With SevenNet-l3i5 (machine-learned potential), we obtain for tetragonal PbZnSSe (space group #123) a unit cell volume (4 atoms) of 94.59 Å³. With HSE06 hybrid DFT, we obtain for rhombohedral SrSb2HfO6 (space group #146) a unit cell volume (hexagonal axes) of 553.2 Å³ and a number of formula units Z of 3. With GGA-PBE, we obtain for tetragonal Pt5TlAs (space group #123) a unit cell volume of 120.2 Å³ and a number of formula units Z of 1. With r2SCAN meta-GGA, we obtain for orthorhombic Ta3W13 (space group #38) a unit cell volume (Z = 2) of 521.3 Å³. With r2SCAN meta-GGA, we obtain for orthorhombic TiGe3 (space group #51) a unit cell volume (80 atoms) of 1412 Å³. With DFT-LDA, we obtain for COSe (space group R3m) a unit cell volume (hexagonal axes) of 178.1 Å³ and a number of formula units Z of 3. Calculations on cubic PbHfO3 (space group Pm-3m) with GGA-PBE yield a unit cell volume (5 atoms) of 71.60 Å³. With MACE-MPA-0 (machine-learned potential), we obtain for tetragonal TiCoPtAl (space group #119) a unit cell volume (Z = 2) of 110.9 Å³. Calculations on tetragonal CuCd2GaTe4 (space group #121) with r2SCAN meta-GGA yield a unit cell volume (Z = 2) of 497.8 Å³. With r2SCAN meta-GGA, we obtain for cubic V6IrSn (space group #200) a unit cell volume of 113.5 Å³, a number of formula units Z of 1 and a volume per atom of 14.19 Å³. Calculations on rhombohedral LiPbBr3 (space group #161) with r²SCAN+rVV10 yield a unit cell volume (hexagonal axes) of 859.8 Å³ and a number of formula units Z of 6. Calculations on Mg3PbSe4 (space group Pm-3m) with GGA-PBEsol yield a unit cell volume of 182.8 Å³ and a number of atoms in the cell of 8.